Calculated properties

Crystal  Symmetry  Method  Unit-cell volume (Z = 4) [Å³]  Volume per atom [Å³]
GdN  Fm-3m, no. 225  AM05  119.5  14.94